Computed values

TeS2 (C2) / r²SCAN+rVV10 and r²SCAN (remark: signs depend on the cell's orientation) / piezoelectric stress coefficient (e14) 0.04 C/m² / piezoelectric stress coefficient (e16) 0.15 C/m² / piezoelectric stress coefficient (e21) 0.09 C/m² / piezoelectric stress coefficient (e22) -1.46 C/m² / piezoelectric stress coefficient (e23) -0.45 C/m² / piezoelectric stress coefficient (e25) 0.18 C/m²
SeS (P1) / r²SCAN+rVV10 and r²SCAN (remark: signs depend on the cell's orientation) / piezoelectric stress coefficient (e11) -0.53 C/m² / piezoelectric stress coefficient (e12) 0.23 C/m² / piezoelectric stress coefficient (e13) -0.06 C/m² / piezoelectric stress coefficient (e14) -0.05 C/m² / piezoelectric stress coefficient (e15) -0.02 C/m² / piezoelectric stress coefficient (e16) -0.03 C/m²
CaCrTi(PO4)3 (R3c) / r²SCAN+U and HSE06 (remark: signs depend on the cell's orientation) / piezoelectric stress coefficient (e15) -0.10 C/m² / piezoelectric stress coefficient (e22) 0.01 C/m² / piezoelectric stress coefficient (e31) -0.17 C/m² / piezoelectric stress coefficient (e33) -0.07 C/m²
KVO2(SO4) (P212121) / r2SCAN (remark: signs depend on the cell's orientation) / piezoelectric stress coefficient (e14) -0.07 C/m² / piezoelectric stress coefficient (e25) -0.09 C/m² / piezoelectric stress coefficient (e36) -0.07 C/m²
KCoO2 (I-42d) / r²SCAN+U and HSE06 (remark: signs depend on the cell's orientation) / piezoelectric stress coefficient (e14) 0.34 C/m² / piezoelectric stress coefficient (e36) 2.15 C/m²
Sc3BO6 (Cmc21) / r2SCAN (remark: signs depend on the cell's orientation) / piezoelectric stress coefficient (e15) 0.04 C/m² / piezoelectric stress coefficient (e24) -0.59 C/m² / piezoelectric stress coefficient (e31) -0.62 C/m² / piezoelectric stress coefficient (e32) -1.30 C/m² / piezoelectric stress coefficient (e33) -0.17 C/m²
cinnabar-type HgSe / r²SCAN+rVV10 and r²SCAN (remark: signs depend on the cell's orientation) / piezoelectric stress coefficient (e11) 0.35 C/m² / piezoelectric stress coefficient (e14) -0.45 C/m²
TlGe3TaO9 (P-6c2) / r2SCAN (remark: signs depend on the cell's orientation) / piezoelectric stress coefficient (e22) -0.14 C/m²
Zn4P6N12S (I-43m) / r2SCAN (remark: signs depend on the cell's orientation) / piezoelectric stress coefficient (e14) 0.11 C/m²
CsH2PO4 (P21) / r2SCAN (remark: signs depend on the cell's orientation) / piezoelectric stress coefficient (e34) -0.06 C/m² / piezoelectric stress coefficient (e36) -0.01 C/m²
hexagonal Ga2S3 / r2SCAN (remark: signs depend on the cell's orientation) / piezoelectric stress coefficient (e14) 0.05 C/m² / piezoelectric stress coefficient (e15) 0.09 C/m² / piezoelectric stress coefficient (e31) -0.14 C/m² / piezoelectric stress coefficient (e33) 0.07 C/m²
Cu2MnGeS4 (I-42m) / r²SCAN and HSE06 (remark: signs depend on the cell's orientation) / piezoelectric stress coefficient (e14) -0.12 C/m² / piezoelectric stress coefficient (e36) -0.14 C/m²
La3AlO6 (Cmc21) / r2SCAN (remark: signs depend on the cell's orientation) / piezoelectric stress coefficient (e15) 0.19 C/m² / piezoelectric stress coefficient (e24) 0.04 C/m² / piezoelectric stress coefficient (e31) -0.31 C/m² / piezoelectric stress coefficient (e32) -0.53 C/m² / piezoelectric stress coefficient (e33) -0.13 C/m²
ZnMnGa4Se8 (C2) / r²SCAN+rVV10 and PBEsol+U (remark: signs depend on the cell's orientation) / piezoelectric stress coefficient (e34) -0.07 C/m² / piezoelectric stress coefficient (e36) 0.02 C/m²
CaAlSiN3 (P21) / r2SCAN (remark: signs depend on the cell's orientation) / piezoelectric stress coefficient (e14) 0.12 C/m² / piezoelectric stress coefficient (e16) 0.19 C/m² / piezoelectric stress coefficient (e21) 0.28 C/m² / piezoelectric stress coefficient (e22) -0.38 C/m² / piezoelectric stress coefficient (e23) 0.46 C/m² / piezoelectric stress coefficient (e25) 0.01 C/m²
Sr3YCr2O8 (P1) / r²SCAN+U and HSE06 (remark: signs depend on the cell's orientation) / piezoelectric stress coefficient (e21) 0.00 C/m² / piezoelectric stress coefficient (e22) -0.58 C/m² / piezoelectric stress coefficient (e23) -0.07 C/m² / piezoelectric stress coefficient (e24) 0.14 C/m² / piezoelectric stress coefficient (e25) -0.05 C/m² / piezoelectric stress coefficient (e26) -0.09 C/m²
V4O5(AsO4)2 (P1) / r²SCAN and HSE06 (remark: signs depend on the cell's orientation) / piezoelectric stress coefficient (e31) -0.11 C/m² / piezoelectric stress coefficient (e32) -0.03 C/m² / piezoelectric stress coefficient (e33) -0.63 C/m² / piezoelectric stress coefficient (e34) 0.06 C/m² / piezoelectric stress coefficient (e35) 0.01 C/m² / piezoelectric stress coefficient (e36) -0.31 C/m²
CuIn4AlSe8 (P-42m) / r²SCAN+rVV10 and r²SCAN (remark: signs depend on the cell's orientation) / piezoelectric stress coefficient (e14) -0.27 C/m² / piezoelectric stress coefficient (e36) -0.22 C/m²
CdIn2GeN4 (I-42m) / r2SCAN (remark: signs depend on the cell's orientation) / piezoelectric stress coefficient (e14) -0.65 C/m² / piezoelectric stress coefficient (e36) -0.55 C/m²
CaHfSi2O7 (C2) / r2SCAN (remark: signs depend on the cell's orientation) / piezoelectric stress coefficient (e14) 0.75 C/m² / piezoelectric stress coefficient (e16) 0.46 C/m² / piezoelectric stress coefficient (e21) 0.06 C/m² / piezoelectric stress coefficient (e22) -0.15 C/m² / piezoelectric stress coefficient (e23) -0.25 C/m² / piezoelectric stress coefficient (e25) 0.08 C/m²
CaCoTeO6 (C2) / r²SCAN+U and HSE06 (remark: signs depend on the cell's orientation) / piezoelectric stress coefficient (e14) 0.05 C/m² / piezoelectric stress coefficient (e16) -0.37 C/m² / piezoelectric stress coefficient (e21) -0.23 C/m² / piezoelectric stress coefficient (e22) 0.37 C/m² / piezoelectric stress coefficient (e23) 0.02 C/m² / piezoelectric stress coefficient (e25) 0.01 C/m²
CsSi(P2O7)F (P21) / r2SCAN (remark: signs depend on the cell's orientation) / piezoelectric stress coefficient (e34) -0.17 C/m² / piezoelectric stress coefficient (e36) -0.02 C/m²
TiRuTe (F-43m) / r2SCAN (remark: signs depend on the cell's orientation) / piezoelectric stress coefficient (e14) -1.52 C/m²
La2AgGaS5 (Cmc21) / r2SCAN (remark: signs depend on the cell's orientation) / piezoelectric stress coefficient (e15) -0.07 C/m² / piezoelectric stress coefficient (e24) 0.28 C/m² / piezoelectric stress coefficient (e31) 0.01 C/m² / piezoelectric stress coefficient (e32) 0.42 C/m² / piezoelectric stress coefficient (e33) -0.10 C/m²